- LaRhTiO6 in C2: r²SCAN theoretical Eg (direct) 0.48 eV